DFT results

According to GGA-PBEsol, Ba2Sc2P2N (space group I4/mmm, tetragonal) (remark: doubtful) has a volume of the unit cell (14 atoms) of 360.6 Å³ and a volume per atom of 25.76 Å³.
According to r²SCAN, Pd8Zn3Al4Ge (space group Pm-3m, cubic) has a volume of the unit cell (Z = 1) of 226.9 Å³.
At the SevenNet-l3i5 (machine-learned potential) level, SnGe (space group Pmma) shows a volume of the unit cell (4 atoms) of 117.0 Å³.
At the MACE-MPA-0 (machine-learned potential) level, CuAu-ordered GaP0.5As0.5 shows a volume of the unit cell (4 atoms) of 88.81 Å³.
At the AM05 level, Hf4GaPC2 (space group P-6m2, hexagonal) shows a volume of the unit cell of 122.4 Å³ and a number of atoms in the cell of 8.
According to HSE, Hf2Cu2PbSiAs2 (space group P-4m2, tetragonal) has a volume of the unit cell of 139.1 Å³ and a number of atoms in the cell of 8.
According to MACE-MPA-0 (machine-learned potential), HoCuPb (space group P63mc, hexagonal) has a volume of the unit cell (Z = 2) of 135.7 Å³.
At the r2SCAN+D3(BJ) level, CuScAl4O8 (space group R3m, rhombohedral) shows a volume of the unit cell (hexagonal axes) of 405.8 Å³ and a number of atoms in the cell of 42.
According to r²SCAN, CeRu4Sn6 (space group I-42m, tetragonal) has a volume of the unit cell (Z = 2) of 465.5 Å³ and a volume per atom of 21.16 Å³.
At the r²SCAN level, Sc4Rh2Ga (space group R-3m) shows a volume of the unit cell (hexagonal axes, Z = 3) of 401.4 Å³.
At the GGA-PBEsol level, CaSO4 (space group F-43m) shows a volume of the unit cell (24 atoms) of 605.1 Å³.
According to r²SCAN, scandium(III) sulfide (space group C2/m, monoclinic) has a volume of the unit cell (Z = 4) of 425.8 Å³.
According to r²SCAN, BaZr12C9O6 (space group P4/mmm, tetragonal) has a volume of the unit cell (28 atoms) of 384.7 Å³.
According to r²SCAN, SiGe (space group C2/m, monoclinic) has a volume of the unit cell of 341.6 Å³ and a number of formula units Z of 8.
According to SevenNet-0 (machine-learned potential), ordered Mg0.5Zn0.5O (space group R-3m, rhombohedral) has a volume of the unit cell (hexagonal axes, 12 atoms) of 119.1 Å³ and a volume per atom of 9.927 Å³.
According to r²SCAN, Hg3ZnSe2Te2 (space group Cm, monoclinic) has a volume of the unit cell of 489.2 Å³ and a number of formula units Z of 2.
According to PET-OMat-S (machine-learned potential), Sr2CoReO6 (space group I4/m) has a volume of the unit cell of 253.5 Å³ and a number of formula units Z of 2.
At the SevenNet-l3i5 (machine-learned potential) level, TaNb3Ni4Ga4 (space group P-43m, cubic) shows a volume of the unit cell of 188.9 Å³ and a number of formula units Z of 1.
According to GGA-PBEsol, W2AgCuAl8 (space group P312, trigonal) has a volume of the unit cell of 181.7 Å³ and a number of formula units Z of 1.
According to r²SCAN, Pb6CdSTe6 (space group R3m, rhombohedral) has a volume of the unit cell (hexagonal axes, Z = 3) of 1368 Å³ and a volume per atom of 32.58 Å³.
According to GGA-PBEsol, BaSr4SnS6 (space group C2/m, monoclinic) has a volume of the unit cell of 651.8 Å³ and a number of formula units Z of 2.
At the MACE-MPA-0 (machine-learned potential) level, Ca2ZrTiO6 (space group I4/m, tetragonal) shows a volume of the unit cell of 251.5 Å³ and a number of formula units Z of 2.
According to r²SCAN, TaPdGe (space group P4/nmm, tetragonal) has a volume of the unit cell (6 atoms) of 101.2 Å³.
According to r²SCAN, V4Mo4Cr (space group I4/mmm, tetragonal) has a volume of the unit cell (Z = 2) of 254.2 Å³.
According to SevenNet-l3i5+D3(BJ) (machine-learned potential), In3AlO6 (space group R3, rhombohedral) has a volume of the unit cell (hexagonal axes) of 352.0 Å³ and a number of formula units Z of 3.
At the GGA-PBEsol level, Cs2BaSn2Te4 (space group C2/m, monoclinic) shows a volume of the unit cell (Z = 2) of 732.3 Å³.
According to GGA-PBEsol, lanthana (space group Pnma, orthorhombic) has a volume of the unit cell (Z = 4) of 308.4 Å³.
According to r²SCAN, Ba2Ca3Ag2 (space group C2/m, monoclinic) has a volume of the unit cell of 543.8 Å³, a number of formula units Z of 2 and a volume per atom of 38.85 Å³.
At the r2SCAN+U level, CsNiPO4 (space group Pna21) shows a volume of the unit cell of 457.2 Å³ and a number of formula units Z of 4.
According to r²SCAN, AuAg2Sn2Sb (space group R-3m, rhombohedral) has a volume of the unit cell (hexagonal axes) of 427.7 Å³ and a number of atoms in the cell of 18.
According to vdW-DF3-opt2, C5H14ClN3 (space group P21/c) has a volume of the unit cell (92 atoms) of 778.1 Å³ and a volume per atom of 8.458 Å³.
At the r2SCAN+rVV10 level, Ra2PrInTe5 (space group Cmc21) shows a volume of the unit cell (36 atoms) of 1398 Å³.